DFT results

tetragonal WMn<sub>2</sub>Co<sub>4</sub>Ga (P4/mmm); DFT (r2SCAN); unit cell volume (8 atoms) 97.36 Å³
triclinic TlSn<sub>2</sub>VBr<sub>8</sub> (P-1); r²SCAN+U+rVV10; unit cell volume 375.2 Å³; number of formula units Z 1
C14 GdRu<sub>2</sub>; PBE0; unit cell volume (12 atoms) 216.0 Å³
rhombohedral MgZnO<sub>2</sub> (R-3m); DFT (LDA); unit cell volume (hexagonal axes) 110.7 Å³; number of formula units Z 3
PbSn3O8 (Cmmm); SevenNet-0 (machine-learned potential); unit cell volume (Z = 2) 314.2 Å³
tetragonal Ba<sub>2</sub>Pd<sub>3</sub>PtSn<sub>4</sub> (P-4m2); DFT (r2SCAN); unit cell volume (10 atoms) 245.0 Å³; volume per atom 24.50 Å³
tetragonal TiWCu (P4/nmm); DFT-PBEsol; unit cell volume (6 atoms) 85.88 Å³
LiGaAl (P-6m2); DFT-PBEsol; unit cell volume (Z = 1) 50.64 Å³; volume per atom 16.88 Å³
MgZn3O4 (Cc); PET-OMat-S (machine-learned potential); unit cell volume 395.5 Å³; number of atoms in the cell 32
orthorhombic LiLuOF<sub>2</sub> (Cmcm); DFT (r2SCAN); unit cell volume (Z = 4) 224.8 Å³
rhombohedral V<sub>6</sub>Pt<sub>7</sub> (R-3m); DFT-PBEsol; unit cell volume (hexagonal axes) 587.7 Å³; number of formula units Z 3; volume per atom 15.07 Å³
Ba2ZnNpS5 (Cmc21); r²SCAN+rVV10; unit cell volume 932.4 Å³; number of formula units Z 4
ScV2B6 (P6/mmm); SevenNet-l3i5 (machine-learned potential); unit cell volume (9 atoms) 76.04 Å³; volume per atom 8.448 Å³
ZrMn2P2 (I4/mmm); BLYP; unit cell volume (10 atoms) 139.8 Å³
hcp Ni (P63/mmc); EAM (force field); unit cell volume (2 atoms) 21.98 Å³; volume per atom 10.99 Å³
rhombohedral InGaAs<sub>2</sub> (R3m); DFT-PBE; unit cell volume (hexagonal axes) 639.8 Å³; number of formula units Z 6; volume per atom 26.66 Å³
rhombohedral CsBiF<sub>6</sub> (R-3); DFT (r2SCAN); unit cell volume (hexagonal axes, Z = 3) 450.2 Å³
monoclinic Ni<sub>2</sub>HfTe<sub>2</sub> (P2<sub>1</sub>/m); DFT (r2SCAN); unit cell volume 220.6 Å³; number of formula units Z 2
hexagonal Nb<sub>4</sub>Al<sub>3</sub> (P6/mmm); HSEsol; unit cell volume (Z = 1) 114.0 Å³; volume per atom 16.28 Å³
tetragonal BaMgIn<sub>3</sub> (I-4m2); DFT (r2SCAN); unit cell volume (10 atoms) 295.1 Å³
As2OSeS (P1); r²SCAN+D3(BJ) (remark: doubtful: the cells may differ in a second way, such as a distortion that only some of them made, so their differences needn't come from the stated change); unit cell volume (10 atoms) 217.6 Å³; volume per atom 21.76 Å³
triclinic AmI<sub>4</sub> (P-1); r²SCAN+rVV10; unit cell volume (10 atoms) 413.1 Å³
Cs2BiReO6 (R3m); DFT (r2SCAN); unit cell volume (hexagonal axes, 30 atoms) 662.1 Å³
monoclinic TlBiSb<sub>2</sub>O<sub>8</sub> (C2); r²SCAN+rVV10; unit cell volume 318.5 Å³; number of atoms in the cell 24
trigonal Be<sub>3</sub>Sb<sub>2</sub> (P-3m1); DFT-PBEsol; unit cell volume 83.31 Å³; number of formula units Z 1
orthorhombic CaSn<sub>2</sub>ZnO<sub>4</sub> (Imm2); rev-vdW-DF2; unit cell volume 269.8 Å³; number of formula units Z 2
tetragonal ordered ZnTe<sub>0.25</sub>Se<sub>0.75</sub> (I-42m); DFT (r2SCAN); unit cell volume 385.8 Å³; number of atoms in the cell 16
monoclinic HgCd<sub>3</sub>Te<sub>4</sub> (Cm); DFT-PBEsol; unit cell volume 549.0 Å³; number of formula units Z 2
Zn(OH)2 (P-3m1); r²SCAN+D4; unit cell volume (Z = 1) 39.75 Å³
Pt8GeSi7 (Cm); DFT-PBE; unit cell volume 498.2 Å³; number of atoms in the cell 32
monoclinic InV<sub>3</sub>O<sub>9</sub> (C2/c); r²SCAN+U; unit cell volume (Z = 4) 870.5 Å³; volume per atom 16.74 Å³
SmAg2Ge2 (samarium silver germanide) (I4/mmm); DFT-PBEsol; unit cell volume 198.3 Å³; number of formula units Z 2